Calculated properties

| Crystal | Symmetry | System | Theory | Result |
|---|---|---|---|---|
| ZrAu3 | Pmmn | (010) surface, ending in half a plane of Au over ZrAu | DFT-r2SCAN | surface energy γ 1.36 J/m² |
| Amm2 KNbO3(010) on P21/c Pb2O3(100) | - | - | r2SCAN+rVV10 | work of separation 0.64 J/m²; minimum distance across the interface d_min 2.66 Å; interface dipole barrier -0.07 eV |
| Na2AlSi3O8(OH) | P-1 | at a temperature of 300 K | DFT-r2SCAN | 100 × F_cubic/F_harmonic at classical thermal displacements 14; four-phonon share of heat-carrying phonon scattering in per cent 20; coherences' conductivity κ_C as a percentage of total lattice thermal conductivity 30 |
| palladium sesquioxide (Pd2O3) | C2/m | - | DFT-r2SCAN | elastic constant C44 45.5 GPa; elastic constant C55 75.1 GPa; elastic constant C66 43.0 GPa; elastic constant C15 29.8 GPa; elastic constant C25 16.7 GPa; elastic constant C35 1.0 GPa |